{"compound": "Ni7Ir3", "space_group": "C2/m", "method": "r2SCAN with spin–orbit coupling", "MAE density [MJ/m³]": 12.4, "magnetic anisotropy ΔE [meV per magnetic atom]": 0.92, "magnetocrystalline anisotropy field μ₀H_A [T]": 39, "hardness parameter κ": 4.96, "theoretical maximum energy product [kJ/m³]": 127, "spin-only magnetisation [T]": 0.80}
{"compound": "Ni3MnCa2Ge4", "space_group": "P-4m2", "method": "r2SCAN with spin–orbit coupling", "MAE density [MJ/m³]": 0.059, "magnetic anisotropy ΔE [meV per magnetic atom]": 0.061}
{"compound": "WFe2Si", "space_group": "P4/mmm", "method": "r2SCAN with spin–orbit coupling", "MAE density [MJ/m³]": 7.36, "magnetic anisotropy ΔE [meV per magnetic atom]": 1.1}
{"compound": "MgMn4O4F6", "space_group": "P1", "method": "r2SCAN with spin–orbit coupling", "MAE density [MJ/m³]": 1.25, "magnetic anisotropy ΔE [meV per magnetic atom]": 0.34}